- Os2K3P3 [P2_1/m]: r2SCAN meta-GGA Fermi-level density of states 0.62 per eV per atom
- Cr2C [P-31m]: r2SCAN meta-GGA Fermi-level density of states 0.27 per eV per atom